orthorhombic Fr2Cu2HfSe4 (space group C222, No. 21) was studied in r2SCAN+rVV10, where its ΔE(VB1–VB2) equals 0.00 eV.
RaPb3Se4 (space group Cmmm) was studied in r2SCAN+rVV10, where its ΔE(VB1–VB2) equals 0.56 eV.
Within r2SCAN+rVV10, monoclinic LiBaAuS2 (space group P2/c, No. 13) is found to have a ΔE(VB1–VB2) of 0.22 eV.
Within r2SCAN+rVV10, monoclinic C3H5KO4 (space group P21/c, No. 14) is found to have a ΔE(VB1–VB2) of 0.00 eV.